Calculated properties

Q: What does PBEsol give for WNi8 [I4/mmm] (remark: without LO-TO splitting)?
A: The maximum zone-center phonon frequency (no LO-TO splitting) is 299 1/cm.

Task: estimate the PET-MAD-S 1.6 (machine-learned potential) result for Au2InAlSe4 [#82] (remark: without LO-TO splitting).
Answer: maximum zone-center phonon frequency (no LO-TO splitting) 337 1/cm

Task: estimate the r2SCAN result for Mg5S4Te [#119] (under biaxial strain of +2.25% in the (001) plane) (remark: without LO-TO splitting).
Answer: maximum zone-center phonon frequency (no LO-TO splitting) 373 1/cm

Q: What does r2SCAN+U give for NdCrO4 [I41/amd] (remark: has imaginary modes; without LO-TO splitting)?
A: The maximum zone-center phonon frequency (no LO-TO splitting) is 883 1/cm.